Computed values

Within r2SCAN+rVV10, ZrSeS (P21/m) (at 600 K) is found to have a frequency ω at which the normalized cumulative κ$_L$ reaches 50% of 43 cm⁻¹ and a frequency ω at which the normalized cumulative κ$_L$ reaches 90% of 123 cm⁻¹. Within r2SCAN meta-GGA, the (111) face of Sr$_6$Mg$_{23}$ (Fm$\bar{3}$m) (outermost layer Mg, subsurface 3 Mg and, on the other side, outermost layer 3 Mg, subsurface 3 Sr) is found to have an average surface formation energy of 0.68 J m⁻² and a tensile surface stress averaged over both faces and all in-plane directions of 0.4 N/m. Within GGA-PBEsol, V$_{\mathrm{Mg}}^{0}$ (next to 3 Se and 1 Te) in MgCd$_3$Se$_2$Te$_2$ (P3m1) (48-atom cell, from the pure elements) is found to have an energy of formation of 4.31 eV. CrSbSe$_4$ (C2/m) (at 300 K) was studied in r2SCAN+rVV10 (remark: metallic, and in good metals electrons carry most of the heat; the lattice part leaves out scattering by electrons, so may be too high), where its lattice thermal conductivity κ$_L$ in the a direction equals 2.4 W m⁻¹ K⁻¹, its phonon thermal conductivity along b equals 17 W m⁻¹ K⁻¹ and its lattice thermal conductivity κ$_l$ in the c direction equals 15 W m⁻¹ K⁻¹. Within r2SCAN+D3(BJ)-ATM, the (001) face of IrAg$_2$Zn$_8$ (Immm) (17.0 Å film) is found to have a DOS near E$_F$ (about ±0.2 eV) of 0.304 states/eV per atom. Within r2SCAN meta-GGA, LaPO (Cmcm) is found to have a La 5d projected DOS at the Fermi level (states/eV per La atom) of 0.058, a La 4f projected DOS at the Fermi level (states/eV per La atom) of 0.031, a P 3p projected DOS at the Fermi level (states/eV per P atom) of 0.33 and an O 2p projected DOS at the Fermi level (states/eV per O atom) of 0.022. Within r2SCAN + spin-orbit coupling, RbTlBe$_2$F$_8$ (C2/m) is found to have a valence-band spin splitting of 0.00 meV, a valence-band spin-splitting constant of 0.00 eV Å, a magnitude of the conduction-band spin splitting of 0.00 meV and a SOC-induced spin-splitting parameter α (conduction band) of 0.00 eV Å. Ca3IrIn (Fmmm) was studied in r2SCAN meta-GGA, where its second-order elastic constant C$_{11}$ equals 81.5 GPa, its second-order elastic constant C$_{12}$ equals 33.2 GPa, its second-order elastic constant C$_{13}$ equals 34.0 GPa, its second-order elastic constant C$_{22}$ equals 72.7 GPa, its second-order elastic constant C$_{23}$ equals 23.4 GPa and its second-order elastic constant C$_{33}$ equals 73.3 GPa.